First-principles data

* Na4Sn2Si3O12 (R-3c), 119Sn Mössbauer spectrum: r²SCAN δ_IS (Sn, rel. to CaSnO3 or SnO2) -0.18 mm/s, quadrupole splitting (QS) at the Sn site -0.26 mm/s, V_zz at the Sn nucleus 3.18 ×10²¹ V/m², quadrupole asymmetry parameter for tin 0.00
* La10Sn3As3 (P-62m), 119Sn Mössbauer spectrum: r²SCAN δ_IS (Sn, rel. to CaSnO3 or SnO2) 1.89 mm/s, quadrupole splitting (QS) at the Sn site -0.51 mm/s, V_zz at the Sn nucleus 6.21 ×10²¹ V/m², quadrupole asymmetry parameter for tin 0.06
* Ba2Pd6GaSn (C2/m, monoclinic), Sn-119 Moessbauer spectrometry: r²SCAN δ_IS (Sn, rel. to CaSnO3 or SnO2) 1.71 mm/s, quadrupole splitting (QS) at the Sn site 1.60 mm/s, V_zz at the Sn nucleus -19.2 ×10²¹ V/m², quadrupole asymmetry parameter for tin 0.10
* La5Sn2 (C2/c, monoclinic), Sn-119 Moessbauer spectrometry: r²SCAN δ_IS (Sn, rel. to CaSnO3 or SnO2) 1.88 mm/s, quadrupole splitting (QS) at the Sn site 0.53 mm/s, V_zz at the Sn nucleus 5.53 ×10²¹ V/m², quadrupole asymmetry parameter for tin 0.98
* BaIrSn (P21/c, monoclinic), Sn-119 Moessbauer spectrometry: r²SCAN δ_IS (Sn, rel. to CaSnO3 or SnO2) 1.81 mm/s, quadrupole splitting (QS) at the Sn site -2.07 mm/s, V_zz at the Sn nucleus 22.8 ×10²¹ V/m², quadrupole asymmetry parameter for tin 0.79
* SnGe2Se6 (C2/c, monoclinic), Sn-119 Moessbauer spectrometry: r2SCAN+rVV10 δ_IS (Sn, rel. to CaSnO3 or SnO2) 1.67 mm/s, quadrupole splitting (QS) at the Sn site 0.36 mm/s, V_zz at the Sn nucleus -4.17 ×10²¹ V/m², quadrupole asymmetry parameter for tin 0.57
* Mg2SnO4 (Pbam), 119Sn Mössbauer spectrum: r²SCAN δ_IS (Sn, rel. to CaSnO3 or SnO2) 0.15 mm/s, quadrupole splitting (QS) at the Sn site -0.49 mm/s, V_zz at the Sn nucleus 5.46 ×10²¹ V/m², quadrupole asymmetry parameter for tin 0.69
* tin(II) methylphosphonate (P21/c, monoclinic), Sn-119 Moessbauer spectrometry: r2SCAN+rVV10 δ_IS (Sn, rel. to CaSnO3 or SnO2) 3.12 mm/s, quadrupole splitting (QS) at the Sn site 2.24 mm/s, V_zz at the Sn nucleus -26.9 ×10²¹ V/m², quadrupole asymmetry parameter for tin 0.16
* Ba2Cu4SnSb3 (P-4m2), 119Sn Mössbauer spectrum: r²SCAN δ_IS (Sn, rel. to CaSnO3 or SnO2) 2.33 mm/s, quadrupole splitting (QS) at the Sn site 2.20 mm/s, V_zz at the Sn nucleus -26.6 ×10²¹ V/m², quadrupole asymmetry parameter for tin 0.00
* Ti4SnS8 (R-3m, rhombohedral), Sn-119 Moessbauer spectrometry: r²SCAN δ_IS (Sn, rel. to CaSnO3 or SnO2) 3.72 mm/s, quadrupole splitting (QS) at the Sn site 0.35 mm/s, V_zz at the Sn nucleus -4.24 ×10²¹ V/m², quadrupole asymmetry parameter for tin 0.00
* La6SnBi2Te3 (C2/m, monoclinic), Sn-119 Moessbauer spectrometry: r2SCAN+rVV10 δ_IS (Sn, rel. to CaSnO3 or SnO2) 1.96 mm/s, quadrupole splitting (QS) at the Sn site -0.13 mm/s, V_zz at the Sn nucleus 1.49 ×10²¹ V/m², quadrupole asymmetry parameter for tin 0.47
* ordered Hf0.5Zr4.5Sn (P4/mmm, tetragonal), Sn-119 Moessbauer spectrometry: r²SCAN δ_IS (Sn, rel. to CaSnO3 or SnO2) 1.49 mm/s, quadrupole splitting (QS) at the Sn site -0.02 mm/s, V_zz at the Sn nucleus 0.30 ×10²¹ V/m², quadrupole asymmetry parameter for tin 0.00
* Pd2InSn (Pmmn), 119Sn Mössbauer spectrum: r²SCAN δ_IS (Sn, rel. to CaSnO3 or SnO2) 2.00 mm/s, quadrupole splitting (QS) at the Sn site -0.66 mm/s, V_zz at the Sn nucleus 7.89 ×10²¹ V/m², quadrupole asymmetry parameter for tin 0.27
* HfCu4Sn (F-43m, cubic), Sn-119 Moessbauer spectrometry: r²SCAN δ_IS (Sn, rel. to CaSnO3 or SnO2) 1.50 mm/s, quadrupole splitting (QS) at the Sn site 0.00 mm/s
* Ba2Ag4In3Sn (P-4m2), 119Sn Mössbauer spectrum: r²SCAN δ_IS (Sn, rel. to CaSnO3 or SnO2) 2.14 mm/s, quadrupole splitting (QS) at the Sn site 1.17 mm/s, V_zz at the Sn nucleus -14.1 ×10²¹ V/m², quadrupole asymmetry parameter for tin 0.00
* SrSn2GeBr8 (P2/m, monoclinic), Sn-119 Moessbauer spectrometry: r2SCAN+rVV10 δ_IS (Sn, rel. to CaSnO3 or SnO2) 4.22 mm/s, quadrupole splitting (QS) at the Sn site 0.12 mm/s, V_zz at the Sn nucleus -1.43 ×10²¹ V/m², quadrupole asymmetry parameter for tin 0.36
* Ac2SnO2 (I4/mmm, tetragonal), Sn-119 Moessbauer spectrometry: r2SCAN+rVV10 δ_IS (Sn, rel. to CaSnO3 or SnO2) 2.31 mm/s, quadrupole splitting (QS) at the Sn site 3.77 mm/s, V_zz at the Sn nucleus -45.4 ×10²¹ V/m², quadrupole asymmetry parameter for tin 0.00
* LaRhPdSnSb (P4/nmm, tetragonal), Sn-119 Moessbauer spectrometry: r²SCAN δ_IS (Sn, rel. to CaSnO3 or SnO2) 1.64 mm/s, quadrupole splitting (QS) at the Sn site 0.55 mm/s, V_zz at the Sn nucleus -6.58 ×10²¹ V/m², quadrupole asymmetry parameter for tin 0.00
* La4RhSn (P21/m), 119Sn Mössbauer spectrum: r²SCAN δ_IS (Sn, rel. to CaSnO3 or SnO2) 1.93 mm/s
* Pt9AuSn2 (P4/mmm), 119Sn Mössbauer spectrum: r²SCAN δ_IS (Sn, rel. to CaSnO3 or SnO2) 1.31 mm/s, quadrupole splitting (QS) at the Sn site 0.09 mm/s, V_zz at the Sn nucleus -1.09 ×10²¹ V/m², quadrupole asymmetry parameter for tin 0.00
* Sc6FeSn2 (P-62m, hexagonal), Sn-119 Moessbauer spectrometry: r²SCAN δ_IS (Sn, rel. to CaSnO3 or SnO2) 1.76 mm/s, quadrupole splitting (QS) at the Sn site -0.43 mm/s, V_zz at the Sn nucleus 5.13 ×10²¹ V/m², quadrupole asymmetry parameter for tin 0.00
* Hg3SnTe2F6 (P-3m1, trigonal), Sn-119 Moessbauer spectrometry: r2SCAN+rVV10 δ_IS (Sn, rel. to CaSnO3 or SnO2) -0.25 mm/s, quadrupole splitting (QS) at the Sn site -0.23 mm/s, V_zz at the Sn nucleus 2.81 ×10²¹ V/m², quadrupole asymmetry parameter for tin 0.00
* ZrSnO4 (Cmmm, orthorhombic), Sn-119 Moessbauer spectrometry: r²SCAN δ_IS (Sn, rel. to CaSnO3 or SnO2) 0.07 mm/s, quadrupole splitting (QS) at the Sn site -0.56 mm/s, V_zz at the Sn nucleus 6.03 ×10²¹ V/m², quadrupole asymmetry parameter for tin 0.84
* ordered Sn0.5Ge0.25Si0.25 (I-42d, tetragonal), Sn-119 Moessbauer spectrometry: r²SCAN δ_IS (Sn, rel. to CaSnO3 or SnO2) 1.81 mm/s, quadrupole splitting (QS) at the Sn site 0.23 mm/s, V_zz at the Sn nucleus 2.41 ×10²¹ V/m², quadrupole asymmetry parameter for tin 0.98
* Pd2ZrSn (P63/mmc, hexagonal), Sn-119 Moessbauer spectrometry: r²SCAN δ_IS (Sn, rel. to CaSnO3 or SnO2) 1.50 mm/s, quadrupole splitting (QS) at the Sn site -1.51 mm/s, V_zz at the Sn nucleus 18.2 ×10²¹ V/m², quadrupole asymmetry parameter for tin 0.00
* Sc4AuSnN (Cmcm), 119Sn Mössbauer spectrum: r²SCAN δ_IS (Sn, rel. to CaSnO3 or SnO2) 1.80 mm/s, quadrupole splitting (QS) at the Sn site 0.29 mm/s, V_zz at the Sn nucleus -3.51 ×10²¹ V/m², quadrupole asymmetry parameter for tin 0.07
* Co3InSn2 (P6/mmm, hexagonal), Sn-119 Moessbauer spectrometry: r²SCAN δ_IS (Sn, rel. to CaSnO3 or SnO2) 1.68 mm/s, quadrupole splitting (QS) at the Sn site 1.72 mm/s, V_zz at the Sn nucleus -20.6 ×10²¹ V/m², quadrupole asymmetry parameter for tin 0.17
* NiIrSn4 (P4/mmm, tetragonal), Sn-119 Moessbauer spectrometry: r²SCAN δ_IS (Sn, rel. to CaSnO3 or SnO2) 1.79 mm/s, quadrupole splitting (QS) at the Sn site -0.34 mm/s, V_zz at the Sn nucleus 3.56 ×10²¹ V/m², quadrupole asymmetry parameter for tin 0.96
* Mg6AuSn2 (Immm, orthorhombic), Sn-119 Moessbauer spectrometry: r²SCAN δ_IS (Sn, rel. to CaSnO3 or SnO2) 1.90 mm/s, quadrupole splitting (QS) at the Sn site 0.54 mm/s, V_zz at the Sn nucleus -5.95 ×10²¹ V/m², quadrupole asymmetry parameter for tin 0.75
* Ca8Ga2Sn (C2/m, monoclinic), Sn-119 Moessbauer spectrometry: r²SCAN δ_IS (Sn, rel. to CaSnO3 or SnO2) 1.91 mm/s
* CrSnAsO6 (P42nm), 119Sn Mössbauer spectrum: r²SCAN δ_IS (Sn, rel. to CaSnO3 or SnO2) 0.07 mm/s, quadrupole splitting (QS) at the Sn site 0.41 mm/s, V_zz at the Sn nucleus -4.63 ×10²¹ V/m², quadrupole asymmetry parameter for tin 0.70
* CsSnPS4 (Pnma, orthorhombic), Sn-119 Moessbauer spectrometry: r2SCAN+rVV10 δ_IS (Sn, rel. to CaSnO3 or SnO2) 3.84 mm/s, quadrupole splitting (QS) at the Sn site -0.87 mm/s, V_zz at the Sn nucleus 10.1 ×10²¹ V/m², quadrupole asymmetry parameter for tin 0.51